CsCl-type LiAg (Pm-3m)
functional: PBEsol
volume of the unit cell (Z = 1): 29.83 Å³
volume per atom: 14.92 Å³